DFT results

At the PBEsol+DMFT level, Ta2NbN3 (space group Cm) shows an electronic specific heat coefficient of 0.480 mJ/(mol K²).
According to r²SCAN, Mg2Al (space group C2/m) has a formation energy relative to the convex hull of 53 meV atom⁻¹, a cohesive energy of 2.30 eV per atom, a density of states at the Fermi level of 0.39 per eV per atom, a γ_band of 2.79 mJ/(mol K²) and a mass density of 2.06 g cm⁻³.
At the r2SCAN+rVV10, harmonic, at constant volume level, ScZr2Ti3CuTe2 (space group Amm2) (element: Te) shows a molar heat capacity at constant volume at 298 K (harmonic, r²SCAN) of 209.7 J/(mol K).
According to PBEsol+DMFT, Nb2W2VC5 (space group P3m1) has an electronic specific heat coefficient of 15.50 mJ/(mol K²).
At the r²SCAN level, Sr2CaPd6Pt3 intermetallic (space group R-3m) shows a formation energy relative to the convex hull of 88 meV atom⁻¹, a cohesive energy of 4.53 eV per atom, a density of states at the Fermi level of 0.82 per eV per atom, a γ_band of 23.2 mJ/(mol K²), a mass density of 10.48 g cm⁻³ and a formation energy with SOC of -0.569 eV per atom.
According to r²SCAN, scheelite-type NaIO4 (space group I41/a) has an isochoric heat capacity CV at T = 50 K of 28.2 J/(mol K), an isochoric heat capacity CV at T = 100 K of 63.6 J/(mol K), an isochoric heat capacity CV at T = 200 K of 98.4 J/(mol K), an isochoric heat capacity CV at T = 298 K of 115.8 J/(mol K), an isochoric heat capacity CV at T = 600 K of 138.0 J/(mol K) and an isochoric heat capacity CV at T = 1000 K of 145.2 J/(mol K).
According to PBEsol+DMFT, BaAuNiGa (space group R3m) has an electronic specific heat coefficient of 8.504 mJ/(mol K²).
According to r²SCAN, ZrPd12Al3 intermetallic (space group P4/mmm) has a formation energy relative to the convex hull of 32 meV atom⁻¹, a cohesive energy of 4.78 eV per atom, a density of states at the Fermi level of 0.62 per eV per atom, a γ_band of 23.4 mJ/(mol K²) and a mass density of 10.1 g cm⁻³.